Simulation summary

Compound	Symmetry	Theory	Reflectivity for light of wavelength 450 nm [%]	Reflectivity for light of wavelength 550 nm [%]	Reflectivity for light of wavelength 633 nm [%]	Reflectivity for light of wavelength 650 nm [%]
strontium platinum gallium phosphide Sr2Pt4Ga3P	P-4m2	r2SCAN	50	59	64	63
Ta-Fe compound Ta2Fe	I4/mmm	r2SCAN	58	58	61	61
La-Pd-In compound La3PdIn11	P4/mmm	r2SCAN	66	72	72	71
Sc2Mg2Hf3	Cmmm	r2SCAN	53	59	66	66
BaCa2RhIn	P4/mmm	r2SCAN	39	44	45	45
Hf2Ni2Si3	Cmcm	r2SCAN	47	53	54	54
Ca-La-Ni-Al compound CaLa2Ni4Al2	C2/m	r2SCAN	54	54	55	56
Ca-Mg-In compound Ca3MgIn	Cmcm	r2SCAN	47	55	63	65
strontium zirconium palladium antimonide SrZrPd2Sb2	P-3m1	r2SCAN	40	41	47	46
Cu-Ga-Al compound Cu6Ga2Al	C2/m	r2SCAN	60	68	70	70
Cr3N2	I4/mmm	r2SCAN	45	49	47	47
Y2ScAs3	P-3m1	r2SCAN	37	38	38	39
Nb2WS6	C2/m	r²SCAN+rVV10	35	44	42	42
Hf4SiC2S	P-6m2	r2SCAN	45	51	54	56
Fe-Rh compound Fe5Rh	Cmmm	r2SCAN	51	56	59	59
MgIr2Si	Fm-3m	r2SCAN	43	44	47	48
Ba-Cd-Bi compound BaCdBi2	I4/mmm	r²SCAN+rVV10	52	42	38	37
Hf4C3S	P63/mmc	r2SCAN	30	41	53	55
Ti-Fe-Ga compound TiFeGa2	P4/mmm	r2SCAN	43	45	52	53
Ca-Ag-Zn compound Ca5Ag2Zn	I4/mcm	r2SCAN	69	75	76	76
calcium cobalt phosphide Ca2Co12P7	P-6	r2SCAN	50	52	54	54
Hf-Cu-In compound Hf3Cu2In3	P-62m	r2SCAN	52	52	57	57
Ti-Rh-Zn compound Ti2Rh4Zn3	P-3m1	r2SCAN	53	54	53	53
La2Pd4GeSi3	P-4m2	r2SCAN	44	46	53	54